| Compound | Symmetry | Functional | Interband ε2 at 0.5 eV | Interband ε2 at 0.75 eV | Interband ε2 at 1 eV | Interband ε2 at 1.25 eV | Interband ε2 at 1.5 eV | Interband ε2 at 2 eV |
|---|---|---|---|---|---|---|---|---|
| Sc2Pt4Ga3 | C2/m | r2SCAN | 41 | 46 | 37 | 32 | 29 | 19 |